Computed values

* PbSn₃Si₂ (Imm2): BEEF-vdW cell volume 388.7 Å³, number of formula units Z 2, volume per atom 32.40 Å³
* Sr3Th3F16 (P31m): r²SCAN+rVV10 cell volume 315.5 Å³, number of atoms in the cell 22
* SnBaTeSe (P4/nmm): optB86b-vdW unit cell volume (Z = 2) 273.9 Å³
* Ga₂CoTi (Cmcm): MACE-MPA-0 (machine-learned potential) unit-cell volume 226.2 Å³, number of formula units Z 4, volume per atom 14.14 Å³
* TiMoN2 (P312): PET-OMat-S (machine-learned potential) unit cell volume 118.9 Å³, number of atoms in the cell 12
* Al₂InF₇ (Pmc2₁): r2SCAN cell volume 259.8 Å³, number of formula units Z 2, volume per atom 12.99 Å³
* Lu5BiTe4 (Immm): HSE06 conventional cell volume 557.7 Å³, number of atoms in the cell 20, volume per atom 27.88 Å³
* Pd3PtS8 (P-3m1): r²SCAN+D3(BJ) volume of the unit cell (Z = 1) 213.3 Å³
* FeCu₂I₄ (I4̄): r²SCAN+rVV10 unit-cell volume 423.6 Å³, number of atoms in the cell 14
* VAsF (Cmmm): PBEsol (remark: not the ground state) cell volume (Z = 4) 180.5 Å³, volume per atom 15.04 Å³
* Rb₃BaNb₄P₈O₃₂ (C2/m): PBEsol unit cell volume (Z = 2) 1505 Å³
* Li₃SbTe₃S (R3m): SevenNet-l3i5 (machine-learned potential) unit cell volume (hexagonal axes, 24 atoms) 831.1 Å³